tetragonal CuAlTe₂ in #115 / r²SCAN / V/N: 27.4 Å³/atom
rhombohedral CsAcSeTe in #160 / PET-OMat-S (machine-learned potential) / V/N: 43.0 Å³/atom